Within r2SCAN, thallous iodate (space group R3m) is found to have a cell volume (hexagonal axes) of 278.4 Å³, a number of formula units Z of 3 and a volume per atom of 18.56 Å³. LiMg₂Pt (space group Fm3̄m) was studied in r2SCAN, where its cell volume equals 261.5 Å³ and its number of formula units Z equals 4. NiIn₅ (space group Pmma) was studied in r2SCAN, where its cell volume (12 atoms) equals 266.9 Å³. GaAl₃As₄ (space group R3m) was studied in LDA, where its cell volume (hexagonal axes) equals 535.3 Å³, its number of atoms in the cell equals 24 and its volume per atom equals 22.30 Å³. Li6BaAu (space group R-3m) was studied in r2SCAN, where its cell volume (hexagonal axes) equals 577.0 Å³, its number of atoms in the cell equals 24 and its volume per atom equals 24.04 Å³. Within rSCAN, AuZn3 (space group Pm-3m) is found to have a cell volume (4 atoms) of 59.43 Å³ and a volume per atom of 14.86 Å³. PtPdSi (space group Amm2) was studied in PET-MAD-S 1.6 (machine-learned potential), where its cell volume equals 259.2 Å³ and its number of atoms in the cell equals 18. Sr₃N₂Te (space group R3c) was studied in r2SCAN, where its cell volume (hexagonal axes) equals 934.9 Å³ and its number of atoms in the cell equals 36.